First-principles data

We ran r²SCAN + spin-orbit coupling on IrSbS4 [C2/m] (remark: The undoped crystal's own electrons and holes change the coefficient by 10 μV/K or more up to 10¹⁸ per cm³ at 900 K, and the second set's often at heavier doping and lower temperature too. Those values hang on the gap, and on giving electrons and holes the same relaxation time. r2SCAN usually makes a gap too narrow. HSE06 gives these bands a gap of 1.78 eV) and found that its Seebeck coefficient along the most conductive principal axis at 600 K without doping is 184 μV/K, its Seebeck coefficient along the most conductive principal axis at 900 K without doping is 196 μV/K, its Seebeck coefficient α without doping (second most conductive axis, T = 600 K) is -286 μV/K, its Seebeck coefficient α without doping (second most conductive axis, T = 900 K) is -179 μV/K, its intrinsic Seebeck coefficient along the least conductive principal axis at 600 K is -266 μV/K and its intrinsic Seebeck coefficient along the least conductive principal axis at 900 K is -115 μV/K.

When Sr3Pb3Sn2O2 [R-3m] (1 + 1 superlattice) is calculated with SevenNet-0 (machine-learned potential), the Hill-averaged shear modulus GH is 17.19 GPa, the isotropic Young's modulus in the Voigt–Reuss–Hill (VRH) scheme is 46.81 GPa, the ν_VRH is 0.361, the polycrystalline P-wave velocity is 3.345 km/s, the shear sound speed (polycrystalline) is 1.558 km/s and the θD from the mean sound velocity is 174.0 K.

When the B interstitial (B_i) in a-Zr–Al–O (18.2 at.% Zr, 18.2 at.% Al and 63.6 at.% O) (mean value for the sites sampled) is calculated with HSE (remark: this method failed its lab check; a learned potential made the glass; the carrier often lies away from the defect), the transition level ε(3+/2+) measured from the VBM is 4.01 eV and the transition level ε(3+/2+) measured down from the CBM is 1.27 eV.

We ran PET-OMat-S (machine-learned potential) on ZrCoNiSi2 [I-4m2] (+2% [001] uniaxial strain) and found that its lowest zone-center optical phonon frequency (negative if imaginary) is 159.8 1/cm.

We ran r²SCAN on Pd4Ag3 [I4/mmm] and found that its G is 48.3 GPa, its elastic modulus (E) is 130 GPa, its negative ratio of transverse to axial strain is 0.35, its calculated density is 11.2 g/cm3, its bulk modulus B is 145 GPa and its A^U is 1.1.

When KGdFeO3 [Cmcm] is calculated with HSE, the max abs(m) in Gd atomic spheres is 6.87 Bohr magnetons, the max abs(m) in Fe atomic spheres is 3.14 Bohr magnetons and the max abs(m) in O atomic spheres is 0.14 Bohr magnetons.

When Ti5Te [Cmmm] is calculated with r²SCAN, the DOS at EF with SOC is 0.75 per eV per atom.

When Mg3Ir5Si2 [P4/mbm] is calculated with r²SCAN, the real part of the dielectric constant at a wavelength of 633 nm is -1.1 and the imaginary part of the dielectric constant at a wavelength of 633 nm is 13.

We ran r²SCAN+rVV10 on RaLaCuTe3 [Cmcm] and found that its volume per atom is 34.1 A^3/atom.

When Y2Ru3Cu [R-3m] is calculated with GGA-PBEsol, the average DOS within approximately ±0.2 eV of the Fermi level is 1.035 states/eV per atom.

When Cd3AsClI2 [Pm] is calculated with EV93, the CBM effective mass is 0.20 m₀.

We ran r²SCAN on RhRuTaO6 [P4_2nm] and found that its average partial charge on rhodium by Bader partitioning is 1.51 e, its average partial charge on ruthenium by Bader partitioning is 1.88 e, its average partial charge on tantalum by Bader partitioning is 3.02 e and its average partial charge on oxygen by Bader partitioning is -1.07 e.

When the (110) surface of CoNiCu3Al5 [P4mm] (8.2 Å film) is calculated with DFT-LDA (remark: doubtful: it includes the strain energy of another functional's geometry), the specific surface energy is 1.64 J/m2.

When Rb2EuP2O7 [C2/c] is calculated with r²SCAN, the ΔE_hull is 0.0 meV atom⁻¹, the cohesive energy is 5.22 eV/atom and the calculated density is 4.23 g/cm3.

We ran r²SCAN shifted to the HSE06 gap on BaCu(CO3)F2 [P6_3/m] and found that its long-wavelength refractive index is 1.67, its high-frequency dielectric constant ε∞ is 2.78, its 589 nm refractive index is 1.69, its static electronic birefringence is 0.099, its 589 nm birefringence is 0.115 and its Abbe number is 37.

We ran GGA-PBEsol on Li2GaAlO4 [I-4] and found that its lowest zone-center optical phonon frequency (negative if imaginary) is 246.1 1/cm, its mean electronic dielectric constant ε∞ is 3.091, its average κL at 300 K is 21.69 W m-1 K-1, its 300 K lattice thermal conductivity (LTC) transverse to the c axis is 18.69 W m-1 K-1, its c-axis component of the lattice thermal conductivity tensor at 300 K is 27.69 W m-1 K-1 and its average lattice thermal conductivity of the isotopically pure crystal at 300 K is 22.15 W m-1 K-1.

We ran r²SCAN on Si2CN4 [Aea2] (remark: doubtful) and found that its directionally averaged hole effective mass (harmonic mean) is 2.022 m₀.

When Ga2SbAs [I-42d] is calculated with r²SCAN+rVV10, the specific heat (300 K) is 0.281 kJ/(kg K).

We ran r²SCANh on Al11O15N [P1] (remark: without LO-TO splitting) and found that its top zone-centre optical mode is 946 1/cm.

We ran r²SCAN on BiZn2SbO6 [R3] and found that its upper limit of the phonon spectrum is 683 1/cm, its highest Γ-point LO phonon wavenumber is 683 1/cm, its phonon band center is 318 1/cm, its Debye temperature θD from the average phonon frequency is 609 K, its widest phononic band gap is 26 1/cm and its zero-point energy correction is 59.0 meV atom⁻¹.

When YAlTe2 [Pm] is calculated with r²SCAN+rVV10, the Pugh ratio (K/G) is 1.47, the vl is 4.28 km/s, the transverse speed of sound is 2.56 km/s, the Debye-averaged speed of sound is 2.83 km/s, the ΘD is 283 K and the minimum lattice thermal conductivity is 0.59 W m-1 K-1.

We ran r²SCAN on Ca8RhAu2 [C2/m] and found that its bulk modulus is 24 GPa.

We ran optB86b-vdW on Ag2CuNiIn4 [P-6m2] ((2,2) superlattice) and found that its average DOS within approximately ±0.4 eV of the Fermi level is 0.426 states/eV per atom.

When neutral antisite Pd on the Fe sublattice (Pd_Fe) in FePt6Pd [P4/mmm] (32-atom supercell) is calculated with r²SCAN, the average nearest-neighbor outward relaxation at the defect site is 0.036 Å and the largest atomic shift in the host crystal is 0.044 Å.

We ran r²SCAN with HSE06 band edges on a missing S atom (v_S) in KAuS5 [Ibam] (Wyckoff 16k, (x, y, z) = (0.21, 0.18, 0.11), lowest defect E_f over the allowed chemical potential range) (remark: further charges may be stable; From another starting structure this defect rearranged the whole cell, so a lower form exists, its energies are upper limits, and its levels may be wrong) and found that its E_form at the VBM (q = +1) is 0.23 eV and its E_form at the VBM (q = 0) is 0.46 eV.

When a random alloy of In0.246Al0.754P [F-43m] is calculated with HSE, the calculated band gap is 2.28 eV.

We ran r²SCAN on Y3Co2Si3 [Cmcm] and found that its volume per atom is 18.3 A^3/atom.

When half-Heusler YPtSb(110) on top of rhombohedral Ca2PI(10-14) is calculated with r²SCAN+rVV10, the W_sep is 0.820 J/m2, the shortest film–substrate distance is 2.53 Å and the interface dipole barrier is 0.862 eV.

When Sc3Pd4Si4 [Immm] is calculated with r²SCAN, the 44 component of the elastic stiffness tensor in Voigt notation is 73.8 GPa, the 55 component of the elastic stiffness tensor in Voigt notation is 74.3 GPa and the 66 component of the elastic stiffness tensor in Voigt notation is 81.0 GPa.

When NiPd2Zn3 [P-3m1] is calculated with r²SCAN, the average partial charge on nickel by Bader partitioning is -0.14 e, the average partial charge on palladium by Bader partitioning is -0.54 e and the average partial charge on zinc by Bader partitioning is 0.40 e.

We ran HSE on RbK2TlCl4 [P2/m] and found that its calculated band gap is 5.12 eV.

When Rb4I3BrF4 [Amm2] (+0.5% uniaxial strain along [001]) is calculated with r²SCAN, the lowest zone-center optical phonon frequency (negative if imaginary) is 28.60 1/cm, the mean electronic dielectric constant ε∞ is 2.817 and the orientationally averaged refractive index in the long-wavelength limit is 1.679.